Calculated properties

At the r2SCAN meta-GGA level, monoclinic TlTiV4S8 [No. 12] shows a ΔEf of -1.25 eV/atom.
At the r2SCAN meta-GGA level, trigonal Cd5HgSe3Te3 [No. 156] shows a hole effective mass mh* harmonically averaged over directions of 0.168 m_e.
According to GGA-PBEsol, monoclinic LaBrClI [No. 6] (+3.38% shear strain between [100] and [010]) (remark: without LO-TO splitting) has a highest Γ-point phonon frequency of 213 1/cm.
According to r²SCAN+rVV10, monoclinic (SeCl3)(AsF6) [No. 14] has an As 4s PDOS per atom integrated over occupied states of 0.6, a band center ε_4s − E_VBM of occupied As states of -9.00 eV, an As 4p PDOS per atom integrated over occupied states of 0.9, a band center ε_4p − E_VBM of occupied As states of -5.24 eV, a Se 4p PDOS per atom integrated over occupied states of 2.4 and a band center ε_4p − E_VBM of occupied Se states of -4.08 eV.